DFT results

We ran PBEsol on Au1 Cu2 Zr1 (space group Pmm2) and found that its lowest Γ-point phonon frequency excluding acoustic modes (imaginary reported as negative) is 103.0 1/cm, its total EPC strength λ is 0.426 and its mean free path of electrons at 300 K is 5.934 nm.

We ran PBEsol on Na6 O1 Te2 (space group P-3m1) and found that its lowest Γ-point phonon frequency excluding acoustic modes (imaginary reported as negative) is 40.17 1/cm, its average high-frequency dielectric constant is 5.086, its direction-averaged n(0) is 2.255 and its Δn (ne − no) is 0.044.

We ran r²SCAN on Li2 Lu1 Se4 Y1 (space group P2/m) (on the lattice of Li2LaYSe4) and found that its lowest Γ-point phonon frequency excluding acoustic modes (imaginary reported as negative) is 52.03 1/cm, its average high-frequency dielectric constant is 5.767 and its direction-averaged n(0) is 2.401.

When Ga1 N2 Sc1 (space group Cm) is calculated with PET-OMAD-S (machine-learned potential), the lowest Γ-point phonon frequency excluding acoustic modes (imaginary reported as negative) is 131.7 1/cm.

We ran PBEsol on Ag4SrSb2 (space group R-3m) and found that its lowest Γ-point phonon frequency excluding acoustic modes (imaginary reported as negative) is 44.23 1/cm.

When Sc5InN6 (space group P2/m) is calculated with PBEsol, the lowest Γ-point phonon frequency excluding acoustic modes (imaginary reported as negative) is 125.4 1/cm.

We ran HSE06 on As2 Y1 Zr1 (space group R-3m) (on the lattice of YZrP2) and found that its lowest Γ-point phonon frequency excluding acoustic modes (imaginary reported as negative) is 165.1 1/cm.

When Ni1 Si1 Ta1 (space group F-43m) (+2% biaxial strain in the (001) plane) is calculated with HSE06, the lowest Γ-point phonon frequency excluding acoustic modes (imaginary reported as negative) is 224.3 1/cm.

When Mn1 Te2 (space group P63/mmc) is calculated with vdW-DF2 (remark: not the ground state), the lowest Γ-point phonon frequency excluding acoustic modes (imaginary reported as negative) is 17.49 1/cm.

We ran SevenNet-0 (machine-learned potential) on Ag7 Sn1 (space group Fm-3m) and found that its lowest Γ-point phonon frequency excluding acoustic modes (imaginary reported as negative) is 55.39 1/cm.

We ran r²SCAN on alpha-GeTe (-0.8% biaxial strain in the (10-10) plane) and found that its lowest Γ-point phonon frequency excluding acoustic modes (imaginary reported as negative) is 96.86 1/cm, its directionally averaged lattice thermal conductivity κL at 300 K is 3.489 W/m-K, its κL perpendicular to c at 300 K is 4.177 W/m-K, its phonon thermal conductivity along the c-axis at 300 K is 2.112 W/m-K and its isotopically pure lattice thermal conductivity κ_pure at 300 K, averaged over x, y and z is 3.585 W/m-K. In experiments on GeTe (rhombohedral, R3m), the thermal conductivity is 3.37 W/(m K) (polycrystal, 7.8e+20 carriers per cm³, 298 K, lattice part). In experiments on unstrained GeTe (R3m), the thermal conductivity is 2.04 W/(m K) (lattice part) and the thermal conductivity is 4.4 W/(m K).

When rock-salt InSe (+3% uniaxial strain along [001]) is calculated with PBEsol, the lowest Γ-point phonon frequency excluding acoustic modes (imaginary reported as negative) is 54.19 1/cm.

We ran PET-OMAD-S (machine-learned potential) on W4Si3Ge5 (space group Imm2) (at 15 GPa) and found that its lowest Γ-point phonon frequency excluding acoustic modes (imaginary reported as negative) is 148.9 1/cm.

When CrB2 (space group P63/mmc) is calculated with r²SCAN, the lowest Γ-point phonon frequency excluding acoustic modes (imaginary reported as negative) is 157.8 1/cm.

When Mg2AgInSe4 (space group Cm) is calculated with PET-MAD-S 1.6 (machine-learned potential), the lowest Γ-point phonon frequency excluding acoustic modes (imaginary reported as negative) is 24.68 1/cm.

When Ba1 O8 Sr1 W2 (space group I-4) is calculated with r²SCAN, the lowest Γ-point phonon frequency excluding acoustic modes (imaginary reported as negative) is 67.17 1/cm, the average high-frequency dielectric constant is 3.304, the direction-averaged n(0) is 1.818 and the Δn (ne − no) is 0.003.